Formula, Space group, Theory, Result
Mg2SeTe, I-42d, DFT (r2SCAN), lowest optical phonon frequency at Γ (imaginary shown as negative) 67.71 cm^-1; average linear thermal expansion coefficient at 300 K 5.533 ppm/K; Grüneisen parameter at 300 K 0.559; C_p(300 K) 93.08 J/(mol K); entropy at 298.15 K 140.00 J/(mol K)
NbVO4, P2/c, r2SCAN+U, isochoric molar heat capacity at 50 K 9.6 J/(mol K); isochoric molar heat capacity at 100 K 36.6 J/(mol K); isochoric molar heat capacity at 200 K 85.2 J/(mol K); isochoric molar heat capacity at 298 K 111.6 J/(mol K); isochoric molar heat capacity at 600 K 138.0 J/(mol K); isochoric molar heat capacity at 1000 K 145.2 J/(mol K)
NbZrCGe, P-6m2, PBEsol+DMFT, linear specific heat coefficient γ 5.804 mJ/(mol K²)
Cr6AlSi, Pm-3, DFT (r2SCAN), formation energy relative to the convex hull 101 meV per atom; E_coh per atom 3.69 eV atom⁻¹; total DOS at the Fermi energy 0.44 per eV per atom; Sommerfeld constant without mass enhancement 8.24 mJ/(mol K²); D_calc 6.14 g cm⁻³
chalcopyrite magnesium silicon arsenide (MgSiAs2), -, DFT (r2SCAN), average linear thermal expansion coefficient at 300 K 4.379 ppm/K; Grüneisen parameter at 300 K 0.549; C_p(300 K) 88.72 J/(mol K); entropy at 298.15 K 113.08 J/(mol K)
IrInGe, P4/nmm, DFT (r2SCAN), formation energy relative to the convex hull 30 meV per atom; E_coh per atom 4.73 eV atom⁻¹; total DOS at the Fermi energy 0.44 per eV per atom; Sommerfeld constant without mass enhancement 3.09 mJ/(mol K²); D_calc 10.98 g cm⁻³; energy of formation including the spin-orbit interaction -0.260 eV atom⁻¹
Li4Ba3As4, Immm, DFT (r2SCAN), phonon entropy at 50 K 51 J/(mol K); phonon entropy at 100 K 143 J/(mol K); phonon entropy at 200 K 288 J/(mol K); phonon entropy at 298 K 386 J/(mol K); phonon entropy at 600 K 571 J/(mol K); phonon entropy at 1000 K 710 J/(mol K)
Sn3IrS8, R-3m, r2SCAN+rVV10, formation energy relative to the convex hull 43 meV per atom; E_coh per atom 4.03 eV atom⁻¹; total DOS at the Fermi energy 0.69 per eV per atom; Sommerfeld constant without mass enhancement 19.3 mJ/(mol K²); D_calc 5.14 g cm⁻³; energy of formation including the spin-orbit interaction -0.479 eV atom⁻¹